DFT results

compound; space group; system; functional; Λ_median of heat-carrying phonons [nm]; median velocity of the phonons responsible for heat conduction [km s⁻¹]; median phonon lifetime (heat-carrying modes) [ps]
BaGeAs2; I-42d, no. 122; at a temperature of 300 K; r2SCAN+rVV10; 6.9; 1.7; 4.1
Ba2GeTe2S2; P2_1/m, no. 11; at a temperature of 600 K; r2SCAN+rVV10; 10; 1.7; 5.4
Cu5O2(AsO4)2; P-1, no. 2; at a temperature of 300 K; DFT-r2SCAN; 15; 2.5; 4.2
Cr(SO4)F; C2/c, no. 15; at a temperature of 600 K; r2SCAN+U; 7.6; 3.5; 2.0